First-principles data

r2SCAN meta-GGA predicts that tetragonal PtCoNi2Si2 (P4mm) has a unit cell volume of 71.20 Å³ and a number of formula units Z of 1. DFT (PBEsol) predicts that monoclinic AuGa2AlSb4 (C2/m) has a cell volume (Z = 2) of 376.2 Å³ and a volume per atom of 23.51 Å³. r2SCAN meta-GGA gives cubic BaAlSi (P2_13) a unit cell volume of 336.8 Å³ and a number of atoms in the cell of 12. SevenNet-l3i5 (machine-learned potential) predicts that monoclinic In2GaAlAs4 (Cm) has a conventional cell volume of 425.5 Å³ and a number of formula units Z of 2. r2SCAN meta-GGA predicts that hexagonal WSn2 (P6_222) has a volume of the unit cell (Z = 3) of 175.3 Å³. HSE06 hybrid DFT gives MgAl2SiN4 (Pc) a unit cell volume (16 atoms) of 167.4 Å³. r2SCAN meta-GGA gives tetragonal CuGa2AsTe2 (I-4m2) a unit-cell volume of 308.8 Å³, a number of atoms in the cell of 12 and a volume per atom of 25.73 Å³. DFT (PBEsol) gives cubic tantalum(IV) telluride (TaTe2) (Pa-3) a unit-cell volume of 311.1 Å³ and a number of formula units Z of 4. r2SCAN+SOC gives tetragonal LaCuP (I4_1md) a volume of the unit cell of 240.4 Å³ and a number of atoms in the cell of 12. DFT (PBEsol) predicts that tetragonal Nb2Mn4GeSi (P4/mmm) has a cell volume of 101.5 Å³ and a number of atoms in the cell of 8. r2SCAN meta-GGA gives orthorhombic MgAuAg3 (Cmcm) a cell volume (Z = 4) of 346.5 Å³. PET-OMAD-S (machine-learned potential) gives YSc2AlN4 (I4/mmm) a cell volume of 182.4 Å³, a number of atoms in the cell of 16 and a volume per atom of 11.40 Å³.